amorphous Al2O3, Mo on Al's site | HSE06 (remark: this method missed its lab check; a learned potential made the glass; only 2 of 6 sites gave a value) | standard deviation of the site distribution of vertical levels for the 0 to -1 transition, referenced to the valence band top: 0.05 eV